Computed values

Within r2SCAN+SOC, a neutral Zr-on-Sn antisite in Zr3Sn (Fm-3m) (32-atom cell, Zr-rich) (remark: doubtful: it includes the strain energy of another functional's geometry) is found to have an energy of formation of 0.49 eV.
Within PBEsol, TaTi2C3 (P-3m1) is found to have an average DOS within approximately ±0.2 eV of the Fermi level of 0.256 states/eV per atom, an isotropically averaged Drude plasma energy of 5.232 eV, a free-carrier plasma energy in the ab plane of 5.141 eV, a c-axis Drude plasma frequency of 5.412 eV, a (ρλ)_avg over directions of 12.08 10⁻¹⁶ Ω m² and a basal-plane ρλ of 12.54 10⁻¹⁶ Ω m².
Within PBE, ordered YSc$_{0.5}$In$_{0.5}$N$_{2}$ (C2/m) (+1% biaxial strain in the (100) plane) is found to have an ε(0) of 61.2.
Within PBEsol, Ge3Sn (P-4m2) is found to have a volume per atom of 25.7 Å³ per atom.